{"compound": "HfTa4W", "space_group": "C2/m", "method": "DFT-r2SCAN", "states at the Fermi level [per eV per atom]": 1.17}
{"compound": "Ta₂Cr₂O₁₁", "space_group": "R3̄m", "method": "DFT-HSE06", "electronic permittivity": 4.35, "refractive index": 2.09, "birefringence": 0.200, "reflectance below the gap": 0.124, "electronic polarisability [Å³ per formula unit]": 26.4}